Calculated properties

K4Ag2AsP [Amm2]
functional: r2SCAN+rVV10
mean electron mass: 0.40 electron masses

LTT La2NiO4
functional: r2SCAN+U
mean electron mass: 0.85 electron masses

RbTlF2 [Pmma], 4 + 4 superlattice
functional: rev-vdW-DF2
mean electron mass: 0.54 electron masses

Al2MoO4(SeO3)2 [Pnma]
functional: DFT-r2SCAN
mean electron mass: 11.00 electron masses

C6H12Te2 [P-1]
functional: DFT-r2SCAN
mean electron mass: 1.92 electron masses

SrNb2O6 [Pbam]
functional: DFT-r2SCAN
mean electron mass: 0.82 electron masses

Ag2SnS2Te [Imm2]
functional: DFT-r2SCAN
mean electron mass: 0.09 electron masses

Eu2Ti2O7 pyrochlore
functional: DFT-r2SCAN
mean electron mass: 8.40 electron masses

Cs2Cu3CoF10 [P-1]
functional: r2SCAN+U
mean electron mass: 6.30 electron masses

Sr2YPaAs4 [P2/m]
functional: r2SCAN+rVV10
mean electron mass: 0.45 electron masses

MgTa2O6 [P4_2/mnm]
functional: r2SCAN+SOC
mean electron mass: 1.56 electron masses

Mg2CuInSe4 [I-42m]
functional: TASK
mean electron mass: 0.23 electron masses